With r²SCAN, we obtain for CdZn7Se8 (F-43m, cubic) (remark: signs depend on the cell's orientation) an e14 component of the piezoelectric stress tensor of -0.03 C m⁻². With r²SCAN+rVV10 with HSE06 band edges, we obtain for cubic BaF2(111) grown on InSe(0001) [P63/mmc] a valence-band edge of the film above that of the substrate of -3.19 eV and a conduction-band edge of the film above that of the substrate of 4.52 eV. With r²SCAN, we obtain for NiSb2 on AlGaN2(0001) an interfacial energy of 1.47 J/m². With isotropic Eliashberg theory in r²SCAN, we obtain for LiTiAl6 (Fm-3m, cubic) (spin-orbit: if heavy) a r2SCAN superconducting transition temperature from isotropic Eliashberg theory including any spin-orbit correction of 0.0 K. With HSE12s, we obtain for Ge5SiN8 (F-43m) (+1.5% biaxial strain in the (111) plane) a computed minimum vertical band gap of 3.191 eV. Calculations on TiTa5Nb2 (I4/mmm, tetragonal) with r²SCAN yield a computed SOC-corrected band gap of 0.00 eV. Calculations on Ti3Cu4 (I4/mmm) (-1% uniaxial strain along [001]) with r²SCAN yield a lowest optical phonon frequency at Γ (imaginary shown as negative) of 117.0 cm⁻¹. With MS1, we obtain for 6H-BaFeO3 (P63/mmc, hexagonal) an average DOS within approximately ±0.4 eV of the Fermi level of 0.206 states/eV per atom, a spin polarization near EF of -98.46 % and a max. atomic spin moment ms of 3.891 Bohr magnetons. Calculations on KNaBe2F6 (C2/c, monoclinic) with r²SCAN yield an incompressibility of 45 GPa. Calculations on Y6Ni2N (P21/c) with r²SCAN yield a modulus of rigidity of 27.5 GPa, an elastic modulus (E) of 72.5 GPa, a Poisson coefficient of 0.32, a crystal density of 5.31 g/cm3, a bulk modulus of 65.9 GPa and an elastic anisotropy index Aᵁ of 0.19. With r²SCAN+rVV10, we obtain for SrLaBi (I4/mmm, tetragonal) a Re εr at 633 nm wavelength of 8.6 and an optical dielectric constant (imaginary part, 633 nm) of 8.5. With HSE06 + SOC, we obtain for holes in Ca3Ga2Ge4O14 (C2) (remark: The holes are so heavy that they may hop rather than move in bands, which the calculation assumes) a Seebeck coefficient at 300 K and a carrier concentration of 1e+18 cm⁻³ of 746 uV/K, a Seebeck coefficient at 300 K and a carrier concentration of 1e+19 cm⁻³ of 548 uV/K, a Seebeck coefficient at 300 K and a carrier concentration of 1e+20 cm⁻³ of 349 uV/K and a Seebeck coefficient at 300 K and a carrier concentration of 1e+21 cm⁻³ of 144 uV/K.